crystal & symmetry & system & method & remark & result \\
\hline
Ba₂Sr₅Au₄ & No. 12 & - & r2SCAN meta-GGA & - & zz component of the Ba electric-field-gradient tensor in its principal axis system 2.21 ×10²¹ V/m²; modulus of the barium nuclear quadrupole coupling e²Qq/h 12.6 MHz; highest Ba NQR frequency 6.34 MHz \\
LaCoNiP2 & I-4m2 & (100) surface, 7.6 Å film & BEEF-vdW & - & electronic density of states near the Fermi level (within about 0.2 eV) 0.750 states/eV per atom; maximum local spin moment 0.003 Bohr magnetons \\
In₄SnBi₄ & No. 87 & - & r2SCAN+rVV10 & - & zz component of the Bi electric-field-gradient tensor in its principal axis system 11.7 ×10²¹ V/m²; η of the EFG at Bi 0.24; modulus of the bismuth nuclear quadrupole coupling e²Qq/h 120 MHz; highest Bi NQR frequency 19.8 MHz \\
Cs₂HgF₆(110) surface & No. 225 & 12.8 Å thin film & HSE06 hybrid DFT & doubtful: it includes the strain energy of another functional's geometry & surface energy γ -0.1 J/m² \\
(NH₄)₂Cu₂P₆O₁₈·8H₂O & No. 2 & - & r2SCAN+rVV10 & - & elastic stiffness C11 81.8 GPa; elastic stiffness C12 22.2 GPa; elastic stiffness C13 19.9 GPa; elastic stiffness C22 60.4 GPa; elastic stiffness C23 26.5 GPa; elastic stiffness C33 70.5 GPa \\
Ca₆BiS₂ClF₁₀ & No. 107 & - & HSE06 hybrid DFT & - & calculated minimum direct band gap 1.28 eV \\
K₂Co₃V₂O₈(OH)₂ & No. 12 & 300 K & r2SCAN+U & - & v_median of heat carriers along the axis of smallest κ 2.1 km/s; median relaxation time of heat-carrying phonons along the lowest-κ direction 13 ps \\
SrCa₂Zn₄ON₄ & No. 160 & - & r2SCAN with the gap of HSE06, with independent particles & - & imaginary part of the film's refractive index at 193 nm 1.26; thin-film refractive index (n) at λ = 193 nm 2.30 \\